Simulation summary

According to r2SCAN meta-GGA, tetragonal La-Hf-Pd compound La2HfPd9 (P4/mmm, #123) has a real permittivity ε′ at 633 nm of 27 and an imaginary permittivity ε″ at 633 nm of 24.

According to r2SCAN meta-GGA, Rh3PtGa2 (Pmc21) has a real permittivity ε′ at 633 nm of -8.4 and an imaginary permittivity ε″ at 633 nm of 28.

According to r2SCAN meta-GGA, orthorhombic Sr-Mg-Ni compound SrMg4Ni (Pmma, #51) has a real permittivity ε′ at 633 nm of -10 and an imaginary permittivity ε″ at 633 nm of 19.

At the r2SCAN+rVV10 level, rhombohedral tin sulfide Sn3S4 (R-3m, #166) shows a real permittivity ε′ at 633 nm of 7.7 and an imaginary permittivity ε″ at 633 nm of 1.7.

At the r2SCAN meta-GGA level, Y3MgIr8 (R3m) shows a real permittivity ε′ at 633 nm of -12 and an imaginary permittivity ε″ at 633 nm of 41.

According to r2SCAN meta-GGA, orthorhombic yttrium aluminum germanide YAlGe (Cmcm, #63) has a real permittivity ε′ at 633 nm of 3.8 and an imaginary permittivity ε″ at 633 nm of 23.

At the r2SCAN meta-GGA level, monoclinic ordered Hf2CoAs0.5P0.5 (Pm, #6) shows a real permittivity ε′ at 633 nm of 3.6 and an imaginary permittivity ε″ at 633 nm of 16.

At the r2SCAN meta-GGA level, Fe2PtGe (P4/mmm) shows a real permittivity ε′ at 633 nm of -2.9 and an imaginary permittivity ε″ at 633 nm of 15.

According to r2SCAN meta-GGA, orthorhombic Zr-In compound Zr5In6 (Immm, #71) has a real permittivity ε′ at 633 nm of 0.17 and an imaginary permittivity ε″ at 633 nm of 21.

According to r2SCAN meta-GGA, rhombohedral Ba-Au-Sn compound Ba2Au15Sn2 (R-3m, #166) has a real permittivity ε′ at 633 nm of -8.6 and an imaginary permittivity ε″ at 633 nm of 13.